Formula & Symmetry & Functional & Remark & Result \\
\hline
NbNiIr & Pnma & r²SCAN & - & unit cell volume (12 atoms) 172.1 Å³ \\
InClBr$_{2}$ & P1 & HSE06+D3(BJ) & - & volume of the conventional unit cell 231.0 Å³; number of formula units Z 2; volume per atom 28.88 Å³ \\
β-SbO$_{2}$ & C2/c & PET-OMat-S+D3(BJ) (machine-learned potential) & - & cell volume V 308.7 Å³; number of atoms in the cell 24 \\
C$_{6}$FI$_{2}$N$_{3}$O$_{6}$ & C2 & r2SCAN+D3(BJ) & - & unit cell volume 583.5 Å³; number of atoms in the cell 36 \\
Li$_{2}$PdCl$_{4}$ & C2/m & r2SCAN+rVV10 & - & conventional cell volume (Z = 2) 273.1 Å³; volume per atom 19.51 Å³ \\
RbPrO$_{2}$ & R$\bar{3}$m & r²SCAN & - & unit cell volume (hexagonal axes) 231.8 Å³; number of atoms in the cell 12; volume per atom 19.32 Å³ \\
Sc$_{3}$InAl$_{2}$N$_{6}$ & Pmmm & r²SCAN & - & cell volume V (Z = 1) 128.4 Å³; volume per atom 10.70 Å³ \\
Ba$_{2}$YK$_{5}$S$_{6}$ & C2/m & r²SCAN & - & cell volume V (28 atoms) 966.5 Å³ \\
ZrHfN2 & R-3m & r2SCAN+SOC & - & unit-cell volume (hexagonal axes) 141.9 Å³; number of formula units Z 3; volume per atom 11.83 Å³ \\
TlCrF$_{4}$ & P4/mmm & r²SCAN & - & conventional cell volume (6 atoms) 92.94 Å³; volume per atom 15.49 Å³ \\
Fe$_{2}$Mn$_{3}$Pd$_{4}$ & C2/m & PET-OMat-S (machine-learned potential) & not the ground state & unit cell volume 255.4 Å³; number of atoms in the cell 18 \\
Li$_{12}$BiSb$_{3}$ & Imm2 & r²SCAN & - & volume of the conventional unit cell (32 atoms) 638.6 Å³; volume per atom 19.96 Å³ \\